Simulation summary

Task: estimate the r2SCAN result for LaAgOTe [P4/nmm].
Answer: electronic part of the relative permittivity at the r²SCAN level 7.52

Q: What does r2SCAN give for rubidium tetrafluoroaurate [No. 140]?
A: The electronic part of the relative permittivity at the r²SCAN level is 2.16.

Task: estimate the r2SCAN result for ZrNbN3 [No. 148].
Answer: electronic part of the relative permittivity at the r²SCAN level 11.21

Q: What does r2SCAN give for CsCuTe [No. 194]?
A: The electronic part of the relative permittivity at the r²SCAN level is 6.44.

Task: estimate the r2SCAN result for La2NBr3 [No. 72].
Answer: electronic part of the relative permittivity at the r²SCAN level 4.52

Q: What does r2SCAN give for CsLaTe2 [R-3m]?
A: The electronic part of the relative permittivity at the r²SCAN level is 5.51.

Task: estimate the r2SCAN result for clinopyroxene MgGeO3 [C2/c].
Answer: electronic part of the relative permittivity at the r²SCAN level 3.17

Q: What does r2SCAN give for Ca2Zn2P2Te [No. 166]?
A: The electronic part of the relative permittivity at the r²SCAN level is 8.56.